Within r²SCAN, SnZrMg2O6 (R3) is found to have a heat of formation of -2.90 eV atom⁻¹.
LuCa2SbO6 (R-3) was studied in r²SCAN, where its m_e* equals 0.43 m_0.
Na2LiAlF6 (P21/c) was studied in r²SCAN, where its m_e* equals 0.60 m_0.
CaScO(AsO4) (C2/c) was studied in r²SCAN (remark: without LO-TO splitting), where its highest phonon wavenumber at q = 0 (without LO–TO splitting) equals 872 1/cm.
HgCu2O4 (I4_1/a) was studied in r²SCAN, where its theoretical E_g^dir (with SOC) equals 0.50 eV.
K2TlVTe4 (I-42m) was studied in r²SCAN+rVV10 shifted to the HSE06 gap, where its refractive index in the long-wavelength limit equals 2.85, its optical dielectric constant equals 8.12, its refractive index at 589 nm equals 4.40, its Δn (long-wavelength limit) equals 0.618, its optical anisotropy Δn (589 nm) equals 2.559 and its photon energy hν at the 1 per micron onset of direct absorption equals 1.56 eV.
Within HSE06 + spin-orbit coupling, conduction electrons in CuNa2As (Cmcm) is found to have a S (600 K, doping 1e+18 cm⁻³) of -557 μV/K, a S (600 K, doping 1e+19 cm⁻³) of -362 μV/K, a S (600 K, doping 1e+20 cm⁻³) of -182 μV/K and a S (600 K, doping 1e+21 cm⁻³) of -62 μV/K.
Within r²SCAN, the (001) surface of CaGa4 (C2/m) (ending in Ca over Ga and, on the other side, ending in Ga over 2 Ga) is found to have a surface energy γ̄ (mean of top and bottom surfaces) of 0.95 J m-2 and a directionally averaged mean tensile surface stress f of -0.3 N/m.
Within r²SCAN, KLaSiC4N8 (P2_12_12) is found to have a NLO coefficient d_powder of 0.94 pm/V, a largest second-harmonic generation d coefficient for all-parallel polarisations of 1.29 pm/V and a Miller's delta of 0.110 pm/V.
Ba3P6O6N8 (P-3) was studied in r²SCAN, where its shear modulus equals 58.5 GPa, its modulus of elasticity equals 146 GPa, its Poisson's ratio (μ) equals 0.25, its crystal density equals 4.43 g/cm³, its bulk modulus of elasticity equals 92.4 GPa and its Ranganathan–Ostoja-Starzewski anisotropy index equals 1.0.
HfCu2RbCl8 (P-1) was studied in r²SCAN+U+rVV10, where its mean-field critical temperature equals 287 K, its Weiss constant θ equals 227 K, its spin wave (SW) bandwidth W_SW equals 563 meV and its speed of the fastest magnons equals 30 km s⁻¹.
Within r²SCAN, CaF2 (P4_2/mnm) is found to have a r.m.s. amplitude of thermal vibration of Ca along the c-axis at T = 298 K of 0.084 Å, a u_rms,⊥c(Ca, 298 K) of 0.110 Å, a r.m.s. amplitude of thermal vibration of F along the c-axis at T = 298 K of 0.109 Å and a u_rms,⊥c(F, 298 K) of 0.149 Å.
Within r²SCAN, RuCeSi (P4/nmm) is found to have a heat of formation of -0.83 eV atom⁻¹.
Within r²SCAN, Pb2IrCa (Cmcm) (-1% biaxial strain in the (001) plane) is found to have a lattice parameter a of 4.340 Å, a b lattice parameter of 10.95 Å, a unit-cell edge length c of 8.117 Å, a crystal density of 11.14 g/cm³, a nearest-neighbor distance averaged over all atoms of 2.901 Å and a distance from iridium to the closest atom in its first coordination shell of 2.835 Å.
Within HSE06 + spin-orbit coupling, mobile holes (h⁺) in defect chalcopyrite Ga2ZnS4 is found to have a maximum PF/τ at 300 K of 22 ×10¹⁰ W/(m K² s), a maximum PF/τ at 600 K of 58 ×10¹⁰ W/(m K² s) and a maximum PF/τ at 900 K of 83 ×10¹⁰ W/(m K² s).
Within r²SCAN shifted to the HSE06 gap, PdKCs2F6 (I4/mmm) is found to have an ordinary-ray index of refraction at a wavelength of 589 nm of 1.60 and a refractive index at 589 nm for light polarized along c of 1.59.